GeAs₂O₇ (P-1), holes by HSE06 + spin-orbit coupling (remark: The holes are so heavy that they may hop rather than move in bands, which the calculation assumes) -> maximum S²σ/τ at 300 K 7.3 ×10¹⁰ W/(m K² s), maximum S²σ/τ at 600 K 13 ×10¹⁰ W/(m K² s), maximum S²σ/τ at 900 K 14 ×10¹⁰ W/(m K² s)
In₂Rh, (10-10) film, roughly 13 angstroms thick by DFT-HSE06 -> work function 4.14 eV